Simulation summary

Task: estimate the r2SCAN result for Rh4MgSc (F-43m, cubic).
Answer: ε2 at 0.5 eV excluding the intraband (Drude) term 73, ε2 at 0.75 eV excluding the intraband (Drude) term 77, ε2 at 1 eV excluding the intraband (Drude) term 72, ε2 at 1.25 eV excluding the intraband (Drude) term 45, ε2 at 1.5 eV excluding the intraband (Drude) term 44 and ε2 at 2 eV excluding the intraband (Drude) term 29

Task: estimate the r2SCAN+U result for Sc2RhPuO8 (Cmmm).
Answer: NN Rh–O separation 1.95 angstrom, NN Pu–O separation 2.03 angstrom and NN Sc–O separation 2.06 angstrom

Task: estimate the r2SCAN result for ZnPt6Rh (P4/mmm, tetragonal).
Answer: formation energy per atom -0.2 eV/atom

Task: estimate the r2SCAN result for PdMnLaGe2 (I-4m2, tetragonal) (remark: metallic, and in good metals electrons carry most of the heat).
Answer: Pugh ratio (K/G) 1.90, longitudinal sound velocity vL 4.74 km s⁻¹, transverse acoustic velocity 2.63 km s⁻¹, mean sound velocity vm 2.93 km s⁻¹, Debye temperature TD 324 K and lower limit of lattice thermal conductivity 0.77 W/m·K